KRbLi2Te2 (space group P4mm) by optPBE-vdW -> unit cell volume (6 atoms) 189.7 Å³
beta-gallium(III) oxide (space group C2/m) by PET-OMAD-S+D3(BJ) (machine-learned potential) -> unit cell volume (Z = 4) 208.2 Å³, volume per atom 10.41 Å³
LiBa₄B₃N₆ (space group Im3̄m) by SCAN -> volume of the unit cell (Z = 2) 482.0 Å³
Cd₈S₃Se₅ (space group C2/m) by DFT (r2SCAN) -> volume of the unit cell 706.2 Å³, number of atoms in the cell 32
Ni₃O₂(BO₃) (space group Pbam) by DFT (r2SCAN) -> unit cell volume (36 atoms) 323.3 Å³
Sr₂TiSnO₆ (space group Fm3̄m) by revPBE -> unit cell volume 534.3 Å³, number of formula units Z 4
GaB₃N₂As₂ (space group Pmm2) by PET-MAD-S 1.6+D3(BJ) (machine-learned potential) -> unit-cell volume 116.2 Å³, number of formula units Z 1, volume per atom 14.53 Å³
RuSnS₄ (space group Cmmm) by PET-OMat-S (machine-learned potential) -> volume of the conventional unit cell (Z = 2) 250.6 Å³
CsCr₂F₆ (space group C2) by r2SCAN+U -> conventional cell volume (36 atoms) 658.1 Å³, volume per atom 18.28 Å³
MgTi₂N₃ (space group C2/m) by DFT (r2SCAN) -> unit cell volume (24 atoms) 230.2 Å³
AgNiCuAl (space group P4mm) by MACE-MPA-0 (machine-learned potential) -> cell volume 54.30 Å³, number of formula units Z 1, volume per atom 13.57 Å³
B2 CaCd (space group Pm3̄m) by DFT (r2SCAN) -> cell volume 55.79 Å³, number of atoms in the cell 2, volume per atom 27.90 Å³
SrGa₃Al₄ (space group P4/mmm) by DFT (r2SCAN) -> unit cell volume 161.2 Å³, number of formula units Z 1
MgZnGe₂Te₄ (space group P3m1) by r2SCAN+rVV10 -> cell volume 234.0 Å³, number of atoms in the cell 8
double perovskite Sr₂SmNbO₆ by DFT (r2SCAN) -> cell volume V (Z = 2) 290.6 Å³, volume per atom 14.53 Å³
LuAP (LuAlO₃) (space group R3c) by DFT-PBEsol -> cell volume (hexagonal axes, 30 atoms) 300.8 Å³, volume per atom 10.03 Å³
Pb₄N₂BrI (space group R3̄m) by DFT-PBEsol -> unit cell volume (hexagonal axes, 24 atoms) 574.7 Å³
aluminum nitride (AlN) (space group Fm3̄m) by DFT (LDA) -> conventional cell volume 64.17 Å³, number of atoms in the cell 8
Heusler MnCo2Si (space group Fm-3m) by DFT-PBEsol -> unit-cell volume 171.7 Å³, number of atoms in the cell 16, volume per atom 10.73 Å³
Ni₂MnGa (space group I4/mmm) by MACE-MPA-0 (machine-learned potential) -> unit cell volume 97.45 Å³, number of atoms in the cell 8
HfIn₂N₂ (space group Pm) by rVV10 -> volume of the conventional unit cell 171.4 Å³, number of atoms in the cell 10
CaAlGe (space group P6̄m2) by DFT (r2SCAN) -> cell volume 68.46 Å³, number of formula units Z 1, volume per atom 22.82 Å³
alpha-tungsten hexachloride by HSE06+D3 -> unit-cell volume (hexagonal axes, 21 atoms) 530.9 Å³
ScRu₃B₂ (space group P6/mmm) by GAM -> unit-cell volume (6 atoms) 74.73 Å³
SrSe₂ (space group I4/mmm) by DFT-PBEsol -> unit cell volume 172.5 Å³, number of formula units Z 2, volume per atom 28.75 Å³
In₂Bi₂Te₅ (space group P3̄m1) by DFT (LDA) -> cell volume (Z = 1) 273.7 Å³, volume per atom 30.41 Å³
hexagonal close-packed zinc by DFT-PBEsol -> volume of the unit cell (2 atoms) 28.34 Å³, volume per atom 14.17 Å³
Co₂NbGe₂ (space group I4/mmm) by vdW-DF2 -> unit cell volume (Z = 2) 151.0 Å³, volume per atom 15.10 Å³
LuLi4 (space group I4/m) by r2SCAN+rVV10 -> unit cell volume 217.1 Å³, number of atoms in the cell 10
Zr₂ZnGa (space group Fmmm) by DFT-PBEsol -> volume of the conventional unit cell 287.1 Å³, number of atoms in the cell 16
C14 Be₂Mo (space group P6₃/mmc) by optPBE-vdW -> cell volume 126.3 Å³, number of atoms in the cell 12, volume per atom 10.53 Å³
Ca₂Pd₂Cd (space group Immm) by HISS -> cell volume 232.3 Å³, number of formula units Z 2